DFT results

| Formula | Symmetry | Theory | Remark | Energy relative to the composition-weighted average of Co2Pt5Ni3 and Fe2Pt5Ni3 in their C2/m forms [meV/atom] |
|---|---|---|---|---|
| FeCoPt5Ni3 | Cm | DFT (r2SCAN) | doubtful: it includes the strain energy of another functional's geometry | -0.046 |